Simulation summary

formula; symmetry; functional; result
half-Heusler LiAlSi; -; r²SCAN+rVV10; "unit cell volume 206.3 Å³; number of formula units Z 4; volume per atom 17.19 Å³"
Zr₂Pb₂AsS₂; R-3m; r²SCAN+rVV10; "unit cell volume (hexagonal axes) 516.4 Å³; number of atoms in the cell 21"
Sc₄HfN₅; Immm; r²SCAN; "unit cell volume 227.8 Å³; number of atoms in the cell 20"
GeO₂; P6₃22; MACE-MPA-0 (machine-learned potential); unit cell volume (12 atoms) 219.9 Å³
cementite (Fe₃C); Pnma; B3LYP; unit cell volume (Z = 4) 166.4 Å³
ZrAlC; P4/nmm; TM; "unit cell volume 83.78 Å³; number of formula units Z 2; volume per atom 13.96 Å³"
Ga2(SeO4)3; R-3; r²SCAN; unit cell volume (hexagonal axes, Z = 6) 1388 Å³
Nb2NiRh2; C2/m; r²SCAN; "unit cell volume (10 atoms) 147.8 Å³; volume per atom 14.78 Å³"